First-principles data

With DFT (PBEsol), we obtain for zinc-blende InP a unit-cell volume (8 atoms) of 202.6 Å³ and a volume per atom of 25.33 Å³.

With r²SCAN+rVV10, we obtain for TiSnTe4 (Cmc21) a unit-cell volume (24 atoms) of 730.4 Å³.

Calculations on MnZn2CoSe4 (P-42m) with DFT (r2SCAN) yield a unit-cell volume (Z = 1) of 185.5 Å³ and a volume per atom of 23.19 Å³.

Calculations on EuPdTe (P6$_3$/mmc) with DFT (PBE) yield a unit-cell volume (6 atoms) of 154.0 Å³.

Calculations on antiperovskite Ca3AuN with r²SCAN+SOC yield a unit-cell volume of 110.2 Å³ and a number of atoms in the cell of 5.

Calculations on BeZn$_4$S$_5$ (I-4m2) with SOGGA yield a unit-cell volume (Z = 2) of 359.8 Å³ and a volume per atom of 17.99 Å³.

Calculations on alpha-Si$_3$N$_4$ with PET-OMAD-S (machine-learned potential) yield a unit-cell volume of 295.1 Å³, a number of atoms in the cell of 28 and a volume per atom of 10.54 Å³.

With r²SCAN+U, we obtain for Rb$_3$CaNp$_2$O$_9$ (P3m1) a unit-cell volume of 241.6 Å³ and a number of atoms in the cell of 15.

With rVV10, we obtain for Pu$_4$BiN$_3$ (Pm-3m) a unit-cell volume (8 atoms) of 169.5 Å³.

With WC, we obtain for SrRuFeP$_2$ (I-4m2) a unit-cell volume of 170.5 Å³, a number of formula units Z of 2 and a volume per atom of 17.05 Å³.

Calculations on Ru$_3$Ir$_2$Co$_2$ (R-3m) with DFT (PBEsol) yield a unit-cell volume (hexagonal axes) of 270.1 Å³, a number of atoms in the cell of 21 and a volume per atom of 12.86 Å³.

With r²SCAN+U, we obtain for NaNiF$_3$ (Pm-3m) a unit-cell volume (5 atoms) of 61.00 Å³.